Simulation summary

PET-OMAD-S (machine-learned potential) gives AlTaW₄ (space group Cmmm) a volume of the unit cell (Z = 2) of 190.1 Å³ and a volume per atom of 15.84 Å³. rVV10 gives Cl₄GeMn (space group C2/m) a volume of the conventional unit cell of 292.4 Å³ and a number of formula units Z of 2. DFT-r2SCAN gives Cs4Ga5Al (space group C2) a volume of the conventional unit cell of 963.8 Å³ and a number of formula units Z of 2. DFT-r2SCAN predicts that O₁₂Si₅Zn₂ (space group P2₁2₁2₁) has a cell volume V of 1017 Å³ and a number of atoms in the cell of 76. DFT-PBEsol predicts that Br₈NiPtTl₄ (space group I4/mmm) has a volume of the conventional unit cell of 912.6 Å³ and a number of atoms in the cell of 28. r2SCAN+U predicts that F₆FeLa (space group P3) has a unit cell volume of 111.0 Å³ and a number of atoms in the cell of 8. DFT-PBEsol predicts that CeIr₂Sn₂ (space group P4/nmm) has a unit cell volume (10 atoms) of 209.6 Å³. DFT-r2SCAN gives CuSn₂Y (space group P4/nmm) a unit cell volume of 179.4 Å³ and a number of atoms in the cell of 8. r2SCAN+U predicts that Ca10NiCr9O36(O2)2 (space group F222) has a volume of the conventional unit cell of 3242 Å³, a number of atoms in the cell of 240 and a volume per atom of 13.51 Å³. r2SCAN+U gives BaCsCuO₂ (space group Pnma) a unit cell volume (Z = 4) of 449.2 Å³ and a volume per atom of 22.46 Å³. DFT-r2SCAN predicts that ordered Ba₀.₂Ca₀.₈Se (space group C2/m) has a conventional cell volume (20 atoms) of 564.4 Å³ and a volume per atom of 28.22 Å³. vdW-DF-cx gives AsCuGeS (space group R3m) a cell volume V (hexagonal axes) of 246.1 Å³ and a number of atoms in the cell of 12. PET-OMAD-S (machine-learned potential) predicts that cotunnite-type calcium hydride has a unit cell volume of 136.6 Å³ and a number of atoms in the cell of 12. DFT (LDA) gives HgP2 (space group Pna21) a unit cell volume (12 atoms) of 263.9 Å³ and a volume per atom of 21.99 Å³. r2SCAN+D3(BJ) predicts that Ta₃Te₂ (space group I4/mmm) has a cell volume of 221.3 Å³ and a number of formula units Z of 2. DFT-r2SCAN gives MgNaSb (space group P4/nmm) a volume of the conventional unit cell (6 atoms) of 164.4 Å³. DFT-r2SCAN gives Ba(NH₂)₂ (barium amide) (space group C2/m) a unit cell volume of 184.2 Å³ and a number of atoms in the cell of 14. DFT-r2SCAN gives AgPt₅ (space group P4/mmm) a unit-cell volume of 93.47 Å³ and a number of atoms in the cell of 6. DFT-PBE gives Ge₄Lu₂V₃ (space group P2₁/c) a volume of the unit cell (18 atoms) of 302.6 Å³ and a volume per atom of 16.81 Å³. DFT-PBEsol predicts that Bi₂CuFeO₆ (space group R3) (remark: not the ground state) has a cell volume V (hexagonal axes) of 348.5 Å³ and a number of atoms in the cell of 30. rev-vdW-DF2 predicts that BiOS (space group I4/mmm) has a cell volume V (12 atoms) of 227.9 Å³. PET-OMAD-S (machine-learned potential) gives AgAu (space group P4/mmm) a unit cell volume (2 atoms) of 33.51 Å³. DFT-PBEsol gives Cu3Au3InSn (space group Pmm2) a unit cell volume of 137.6 Å³, a number of formula units Z of 1 and a volume per atom of 17.20 Å³. DFT-r2SCAN gives Li3AsSSe3 (space group Cm) a cell volume of 366.2 Å³ and a number of formula units Z of 2.